When Cr(V) in orthorhombic TlVO(SO4)2 in P2_12_12_1, orthorhombic is calculated with r2SCAN with HSE06 band edges, the E_c − ε(0/+1) is 2.27 eV. We ran r2SCAN with HSE06 band edges on Sb(Sn) in rutile tin dioxide in P4_2/mnm, tetragonal (remark: further charges may be stable) and found that its E_c − ε(0/+1) is 0.02 eV. When SnO2 (P42/mnm) is measured, the defect level below the conduction band is 0.035 eV (for Sb, donor).